First-principles data

When ScPd2Al3 in P6/mmm is calculated with r2SCAN meta-GGA, the interband ε2 (3 eV) is 14 and the interband ε2 (5 eV) is 7.0.

In experiments on GeSe2 (phase not stated), the refractive index is 2.83 (at 589 nm, middle principal value). When GeSe2 in Fdd2 is calculated with HSE06 hybrid DFT, the electronic permittivity is 5.79, the refractive index is 2.41, the birefringence is 0.183, the reflectance below the gap is 0.171 and the electronic polarisability is 12.8 Å³ per formula unit.

When Nb2WMo6 in C2/m is calculated with r2SCAN meta-GGA, the reflectance (450 nm) is 60 %, the reflectance (550 nm) is 59 %, the reflectance (633 nm) is 61 % and the reflectance (650 nm) is 61 %.

We ran r2SCAN+rVV10 on Rb6H4S in Cmcm and found that its energy above hull is 26 meV/atom, its cohesive energy is 2.09 eV/atom and its density is 2.85 g/cm³.

We ran r2SCAN+rVV10 on FrPaS3 in Pm-3m and found that its nearest neighbours (Pa–S) is 2.64 Å and its nearest neighbours (Fr–S) is 3.74 Å.

We ran r2SCAN meta-GGA on Ba2Sr3In5Sn in P-6m2 and found that its states at Fermi level with spin-orbit coupling is 0.31 per eV per atom.

When Ag7Al3 in C2/m is calculated with r2SCAN meta-GGA, the resistivity times mean free path along worst axis is 12.0 ×10⁻¹⁶ Ω m².

We ran r2SCAN+rVV10 on LaGa2 (10-11)/YGe3 (001) and found that its work of separation is 1.68 J/m², its shortest distance across is 2.52 Å and its contact potential is -0.43 eV.

When SrZn2As2 in P-3m1 is calculated with r2SCAN meta-GGA, the electronic permittivity is 10.8, the ionic permittivity is 7.45, the refractive index is 3.28, the birefringence is 0.185, the reflectance below the gap is 0.284 and the electronic polarisability is 20.4 Å³ per formula unit.

We ran r2SCAN meta-GGA on Cs3BaCa2H9 in P-3m1 and found that its electrons per atom (filled shells, Cs 5p) is 6.0, its band centre from the valence band top (filled shells, Cs 5p) is -7.70 eV, its electrons per atom (filled shells, Ba 5p) is 6.0, its band centre from the valence band top (filled shells, Ba 5p) is -11.74 eV, its electrons per atom (filled shells, H 1s) is 1.7 and its band centre from the valence band top (filled shells, H 1s) is -0.66 eV.

When ErTmH2I4 in P-6m2 is calculated with r2SCAN+rVV10 (remark: 4f levels left out), the energy above hull is 0.0 meV/atom, the density is 6.83 g/cm³ and the formation energy with spin-orbit coupling is -1.346 eV/atom.

When Fe2PdBr6Cl2 in P-3 is calculated with HSE06 hybrid DFT, the calculated band gap is 2.06 eV.

When Ni2InGe in P21/m is calculated with r2SCAN meta-GGA, the states at the Fermi level is 0.39 per eV per atom.

When BaCuP in P63/mmc is calculated with r2SCAN meta-GGA, the shear modulus is 40.6 GPa, the Young's modulus is 100 GPa, the Poisson ratio is 0.24, the density is 5.51 g/cm³, the hydrostatic bulk modulus is 63.5 GPa and the universal anisotropy index is 0.06.

When SiTe2 (0001)/Ga2Te5 (101) is calculated with r2SCAN+rVV10, the shortest distance across is 2.71 Å and the interface dipole is 0.10 eV.

We ran r2SCAN meta-GGA on BaSiAs2S6 in P21/c and found that its density is 3.08 g/cm³ and its cohesive energy is 3.80 eV/atom.

When Dy on the Sr site (Dy_Sr) in Sr2Al2O5 in Ima2 (defect formation energy minimized over growth conditions) is calculated with r2SCAN with HSE06 band edges, the formation energy with Fermi level in mid gap is -1.25 eV.

When CoRuRh6 in P4/mmm is calculated with r2SCAN + SOC, the magnetic anisotropy constant is -0.088 MJ/m³ and the magnetic anisotropy energy is -0.059 meV per magnetic atom.

When Bi2FeInO6 in R3 is calculated with r2SCAN+U, the mean spins with what they induce (Fe) is 5 μB.

When BaCaLaBiO6 in P42/nnm is calculated with r2SCAN meta-GGA, the nearest neighbours (Bi–O) is 2.10 Å, the nearest neighbours (Ca–O) is 2.28 Å, the nearest neighbours (La–O) is 2.39 Å and the nearest neighbours (Ba–O) is 2.75 Å.

We ran r2SCAN+rVV10 on C4H8CuN4O8 in C2/c and found that its electrons per atom (filled shells, Cu 3d) is 9.2, its band centre from the valence band top (filled shells, Cu 3d) is -2.18 eV, its electrons per atom (filled shells, C 2p) is 2.4, its band centre from the valence band top (filled shells, C 2p) is -5.49 eV, its electrons per atom (filled shells, O 2p) is 4.6 and its band centre from the valence band top (filled shells, O 2p) is -3.99 eV.

When SrCa2Te3 in P-3m1 is calculated with DFT-LDA, the elastic constant C13 is 30.91 GPa, the elastic constant C33 is 67.45 GPa, the elastic constant C44 is 35.54 GPa, the Poisson's ratio (Hill average) is 0.248, the longitudinal speed of sound in a polycrystal is 4.009 km/s and the transverse speed of sound in a polycrystal is 2.321 km/s.

When Nb3NiO8 in Cm is calculated with DFT (PBEsol), the formation energy is -2.32 eV per atom.

When CaNiGa3Ge in I4mm is calculated with r2SCAN meta-GGA, the interband ε2 (3 eV) is 17 and the interband ε2 (5 eV) is 6.9.